1. RuNbTe (#166): r²SCAN+rVV10 magnitude of e²qQ/h at the Nb site 69.8 MHz, frequency of the uppermost Nb NQR line 11.6 MHz, zz component of the Te electric-field-gradient tensor in its principal axis system -8.72 ×10²¹ V/m², (Vxx − Vyy)/Vzz at the Te site 0.00
2. double perovskite BiLaSr2O6: r2SCAN magnitude of e²qQ/h at the La site 22.8 MHz, frequency of the uppermost La NQR line 4.49 MHz, zz component of the Bi electric-field-gradient tensor in its principal axis system 4.44 ×10²¹ V/m², (Vxx − Vyy)/Vzz at the Bi site 0.74, magnitude of e²qQ/h at the Bi site 45.4 MHz, frequency of the uppermost Bi NQR line 7.21 MHz
3. Tl2Ba2CaCu2O8 (I4/mmm): r²SCAN+U magnitude of e²qQ/h at the Cu site 29.2 MHz, frequency of the uppermost Cu NQR line 14.6 MHz
4. CaLa2MgFe (P4/mmm): r2SCAN magnitude of e²qQ/h at the La site 35.3 MHz, frequency of the uppermost La NQR line 7.15 MHz, zz component of the Mg electric-field-gradient tensor in its principal axis system -2.85 ×10²¹ V/m², (Vxx − Vyy)/Vzz at the Mg site 0.00, magnitude of e²qQ/h at the Mg site 13.7 MHz, frequency of the uppermost Mg NQR line 4.12 MHz
5. PrNaGeS4 (#11): r2SCAN magnitude of e²qQ/h at the Ge site 15.0 MHz, frequency of the uppermost Ge NQR line 2.49 MHz
6. ordered Mg0.5Zn0.5Ga2 (#2): r2SCAN magnitude of e²qQ/h at the Zn site 10.8 MHz, frequency of the uppermost Zn NQR line 3.08 MHz
7. BeBaH4 (#137): r2SCAN magnitude of e²qQ/h at the Be site 0.033 MHz, frequency of the uppermost Be NQR line 0.016 MHz, zz component of the H electric-field-gradient tensor in its principal axis system 0.76 ×10²¹ V/m², (Vxx − Vyy)/Vzz at the H site 0.03, magnitude of e²qQ/h at the H site 0.053 MHz, frequency of the uppermost H NQR line 0.040 MHz
8. Fe10ZrSc (#47): r2SCAN magnitude of e²qQ/h at the Zr site 43.1 MHz, frequency of the uppermost Zr NQR line 12.9 MHz
9. SrAu2GaAl (P4/nmm): r2SCAN magnitude of e²qQ/h at the Al site 2.01 MHz, frequency of the uppermost Al NQR line 0.604 MHz
10. TlAg2IrCl6 (R-3): r²SCAN+rVV10 magnitude of e²qQ/h at the Cl site 32.2 MHz, frequency of the uppermost Cl NQR line 16.1 MHz
11. Y5Ge2Sb (#140): r2SCAN magnitude of e²qQ/h at the Sb site 19.7 MHz, frequency of the uppermost Sb NQR line 5.91 MHz
12. VTaS (#14): r2SCAN magnitude of e²qQ/h at the V site 3.31 MHz, frequency of the uppermost V NQR line 0.702 MHz, zz component of the S electric-field-gradient tensor in its principal axis system -2.60 ×10²¹ V/m², (Vxx − Vyy)/Vzz at the S site 0.77, magnitude of e²qQ/h at the S site 4.37 MHz, frequency of the uppermost S NQR line 2.39 MHz